DFT results

r²SCAN+U gives LiWOF4 (P4/n, tetragonal) a conventional cell volume (14 atoms) of 178.2 Å³ and a volume per atom of 12.73 Å³.
LDA gives intermetallic VWIr2 (Cmmm, orthorhombic) a conventional cell volume of 111.3 Å³ and a number of atoms in the cell of 8.
r²SCAN predicts that Hg2Zn3S3Te2 (Cm) has a conventional cell volume of 506.6 Å³ and a number of formula units Z of 2.
PET-MAD-S 1.6 (machine-learned potential) gives ordered In0.75Ga0.25P (I-43m, cubic) a conventional cell volume of 314.9 Å³ and a number of atoms in the cell of 16.
PET-OMAD-S (machine-learned potential) predicts that Hg4BeSeTe4 (R3m, rhombohedral) has a conventional cell volume (hexagonal axes, Z = 3) of 926.0 Å³ and a volume per atom of 30.87 Å³.
r²SCAN+rVV10 gives YThCCl2 (P3m1) a conventional cell volume of 114.7 Å³ and a number of formula units Z of 1.
HSEsol predicts that Ba14Ag14Sb13N (P3, trigonal) has a conventional cell volume of 1263 Å³ and a number of formula units Z of 1.
LDA predicts that Y4As2Se3 (P-6m2) has a conventional cell volume (9 atoms) of 234.3 Å³.
r²SCAN predicts that the calcium manganese phosphide CaMn2P2 (P-3m1, trigonal) has a conventional cell volume of 97.00 Å³ and a number of formula units Z of 1.
r²SCAN+D3(BJ) gives InScGaY2N5 (Cm, monoclinic) a conventional cell volume (20 atoms) of 305.3 Å³.
SevenNet-l3i5 (machine-learned potential) gives calcium fluoride (Fm-3m, cubic) a conventional cell volume of 167.4 Å³ and a number of atoms in the cell of 12.
PET-OMAD-S (machine-learned potential) predicts that the hafnium niobium bismuth phosphide Hf3NbBi2P2 (P3m1, trigonal) has a conventional cell volume (8 atoms) of 162.4 Å³.
r²SCAN+D3(BJ)+SOC predicts that zirconium monosilicide (P21/m, monoclinic) has a conventional cell volume (4 atoms) of 69.42 Å³.
r²SCAN+rVV10 predicts that Sn4Sb2P (R-3m, rhombohedral) has a conventional cell volume (hexagonal axes, 21 atoms) of 567.0 Å³.
rVV10 gives Nb2CSe2 (R-3m, rhombohedral) a conventional cell volume (hexagonal axes) of 269.2 Å³ and a number of formula units Z of 3.
HSE06 predicts that Rb3AuSn4 (Pmmn) has a conventional cell volume of 646.1 Å³ and a number of atoms in the cell of 16.